First-principles data

r²SCAN predicts that olivine-type SmNaGeO4 has a vibrational entropy S_vib at T = 50 K of 11.2 J/(mol K), a vibrational entropy S_vib at T = 100 K of 41.3 J/(mol K), a vibrational entropy S_vib at T = 200 K of 102.9 J/(mol K), a vibrational entropy S_vib at T = 298 K of 152.6 J/(mol K), a vibrational entropy S_vib at T = 600 K of 258.3 J/(mol K) and a vibrational entropy S_vib at T = 1000 K of 343.7 J/(mol K).

r2SCAN+rVV10 predicts that Gd3Te2Se2 in C2/m has an energy above hull (E_hull) of 4 meV/atom, a cohesion energy of 5.21 eV per atom, an electronic DOS g(EF) of 0.31 per eV per atom, an unrenormalised electronic heat capacity coefficient of 5.18 mJ/(mol K²), a density of 6.80 g/cm3 and a formation energy E_f calculated with spin–orbit coupling (SOC) of -1.882 eV per atom.

PBEsol+DMFT gives a (11-20)-oriented slab of Fe2LaSi (about 8 Å thick (on the ordered crystal's own axes), with Os for the outermost Fe) a γ of 35.112 mJ/(mol K²).

r²SCAN gives Mg4Ir2AlSi in P-6m2 an energy above hull (E_hull) of 13 meV/atom, a cohesion energy of 4.26 eV per atom, an electronic DOS g(EF) of 0.40 per eV per atom, an unrenormalised electronic heat capacity coefficient of 7.60 mJ/(mol K²), a density of 6.53 g/cm3 and a formation energy E_f calculated with spin–orbit coupling (SOC) of -0.580 eV per atom.

r²SCAN predicts that Pd9CrMg2 in P4/mmm has an energy above hull (E_hull) of 3 meV/atom, a cohesion energy of 4.02 eV per atom, an electronic DOS g(EF) of 0.98 per eV per atom, an unrenormalised electronic heat capacity coefficient of 27.7 mJ/(mol K²) and a density of 9.74 g/cm3.

r²SCAN gives CoMnB2 in P21/m an energy above hull (E_hull) of 70 meV/atom, a cohesion energy of 5.39 eV per atom, an electronic DOS g(EF) of 0.38 per eV per atom, an unrenormalised electronic heat capacity coefficient of 3.60 mJ/(mol K²) and a density of 7.01 g/cm3.

r²SCAN predicts that InV3C in Cmcm has an energy above hull (E_hull) of 94 meV/atom, a cohesion energy of 5.08 eV per atom, an electronic DOS g(EF) of 0.34 per eV per atom, an unrenormalised electronic heat capacity coefficient of 4.00 mJ/(mol K²) and a density of 6.79 g/cm3.

r²SCAN gives Mn3Ta2Si in P63/mmc an energy above hull (E_hull) of 0.0 meV/atom, a cohesion energy of 5.39 eV per atom, an electronic DOS g(EF) of 0.74 per eV per atom, an unrenormalised electronic heat capacity coefficient of 10.38 mJ/(mol K²), a density of 11.39 g/cm3 and a formation energy E_f calculated with spin–orbit coupling (SOC) of -0.354 eV per atom.

r²SCAN gives Y20Si12C in P2/m an energy above hull (E_hull) of 4 meV/atom, a cohesion energy of 5.21 eV per atom, an electronic DOS g(EF) of 0.52 per eV per atom, an unrenormalised electronic heat capacity coefficient of 40.3 mJ/(mol K²) and a density of 4.44 g/cm3.

r²SCAN gives Pt5Pd5Nb2 in C2/m an energy above hull (E_hull) of 0.0 meV/atom, a cohesion energy of 5.64 eV per atom, an electronic DOS g(EF) of 0.49 per eV per atom, an unrenormalised electronic heat capacity coefficient of 13.8 mJ/(mol K²), a density of 15.27 g/cm3 and a formation energy E_f calculated with spin–orbit coupling (SOC) of -0.483 eV per atom.

PBEsol+DMFT predicts that CoRh3 in Pm-3m has a γ of 24.700 mJ/(mol K²).

r²SCAN predicts that Ni6MoSb in Pmm2 has an energy above hull (E_hull) of 58 meV/atom, a cohesion energy of 4.54 eV per atom, an electronic DOS g(EF) of 0.74 per eV per atom, an unrenormalised electronic heat capacity coefficient of 13.84 mJ/(mol K²), a density of 9.85 g/cm3 and a formation energy E_f calculated with spin–orbit coupling (SOC) of -0.031 eV per atom.